Ag2Al2Se3S [C2], Ce on Ag's site / r2SCAN with HSE06 band edges / spectral width of the emission at room temperature (h⁺ capture, initial q = +1): 0.26 eV